r2SCAN+rVV10 gives amorphous Si51Ta31Hf18 oxide (remark: a learned potential made the glass) a mass density (ρ) of 4.911 g cm⁻³, a Young's modulus E of 72.487 GPa, an average cation CN of 4.689, an average bond distance of 1.817 Å and a formation energy per atom of -3.077 eV/atom.
r²SCAN predicts that Bi$_4$Ir$_2$O$_{11}$ (P$\bar{1}$, No. 2) has a calculated density of 9.81 g cm⁻³.